monoclinic Al$_{2}$MgTe$_{2}$Se$_{2}$ (C2, monoclinic), positive charge carriers (holes) by HSE06 + SOC -> 600 K Seebeck coefficient when doped to 1e+18 carriers per cubic centimeter 678 μV/K, 600 K Seebeck coefficient when doped to 1e+19 carriers per cubic centimeter 480 μV/K, 600 K Seebeck coefficient when doped to 1e+20 carriers per cubic centimeter 291 μV/K, 600 K Seebeck coefficient when doped to 1e+21 carriers per cubic centimeter 116 μV/K